Na2MgSnTe4 in Pmn21 / r²SCAN+rVV10 / conventional cell volume: 599.2 Å³ / number of formula units Z: 2 / volume per atom: 37.45 Å³
HfZr$_2$N$_3$ in P$\bar{3}$m1 / PBEsol / conventional cell volume: 139.8 Å³ / number of formula units Z: 2
CuGa$_3$AsPTe$_2$ in I2$_1$2$_1$2$_1$ / r2SCAN / conventional cell volume: 776.7 Å³ / number of formula units Z: 4
Pt$_2$TeI$_6$ in P$\bar{1}$ / r²SCAN+D4 / conventional cell volume (18 atoms): 677.9 Å³
KSbO$_3$ (potassium metaantimonate) in R$\bar{3}$ / MACE-MPA-0 (machine-learned potential) / conventional cell volume (hexagonal axes, Z = 6): 479.8 Å³
cubic PbTiO3 in Pm-3m / r²SCAN+rVV10 / conventional cell volume: 60.42 Å³ / number of atoms in the cell: 5 / volume per atom: 12.08 Å³
RbScSbH in P3m1 / r²SCAN0 / conventional cell volume: 125.1 Å³ / number of atoms in the cell: 4
Cs$_3$Hf$_{12}$N$_{16}$ in R$\bar{3}$m / r²SCAN+rVV10 / conventional cell volume (hexagonal axes): 1370 Å³ / number of atoms in the cell: 93
MnCoPtNi in Pmm2 / PET-OMat-S (machine-learned potential) / conventional cell volume: 50.72 Å³ / number of formula units Z: 1
Pb$_2$ZrTiO$_6$ (PZT 50/50) in Pmm2 / MACE-MPA-0 (machine-learned potential) (remark: doubtful: it relaxed to a cell whose proportions differ from the given one's by over 8%) / conventional cell volume: 147.3 Å³ / number of atoms in the cell: 10
SrCa$_2$Se$_3$ in P$\bar{3}$m1 / PET-OMat-S+D3(BJ) (machine-learned potential) / conventional cell volume (Z = 1): 161.4 Å³ / volume per atom: 26.89 Å³
In$_2$Ge$_2$O$_7$ (indium germanate) in C2/m / HSE06 / conventional cell volume: 570.2 Å³ / number of atoms in the cell: 44
HfNi$_3$ in I4/mmm / r2SCAN / conventional cell volume (24 atoms): 302.6 Å³
Ga$_2$InP$_2$As in Pmm2 / PET-MAD-S 1.6 (machine-learned potential) / conventional cell volume: 274.1 Å³ / number of formula units Z: 2
Sc$_2$InN$_3$ in P$\bar{3}$m1 / PBEsol / conventional cell volume: 70.38 Å³ / number of formula units Z: 1
HgPt$_2$I$_6$ in P$\bar{1}$ / r²SCAN+rVV10 / conventional cell volume: 317.3 Å³ / number of atoms in the cell: 9
NbRh$_5$Se in P4/mmm / r2SCAN / conventional cell volume: 105.6 Å³ / number of atoms in the cell: 7
IrCu$_5$ in C2/m / PBEsol / conventional cell volume (12 atoms): 143.0 Å³
HfCoZn in Imma / r2SCAN / conventional cell volume: 178.1 Å³ / number of atoms in the cell: 12 / volume per atom: 14.84 Å³
TaPt$_5$ in C2/m / vdW-DF3-opt2 / conventional cell volume (12 atoms): 186.5 Å³ / volume per atom: 15.54 Å³
Ti$_2$NSb in P6$_3$/mmc / PET-OMat-S (machine-learned potential) / conventional cell volume (8 atoms): 117.5 Å³
β-brass (CuZn) in Pm$\bar{3}$m / PBEsol / conventional cell volume: 24.64 Å³ / number of atoms in the cell: 2
Ni$_2$InAl$_3$ in Fmm2 / MACE-MPA-0 (machine-learned potential) / conventional cell volume: 362.1 Å³ / number of formula units Z: 4 / volume per atom: 15.09 Å³
PbSnO$_3$ (lead metastannate) in R$\bar{3}$ / HSE06 (remark: doubtful: it relaxed to a cell whose proportions differ from the given one's by over 8%) / conventional cell volume (hexagonal axes, 30 atoms): 559.7 Å³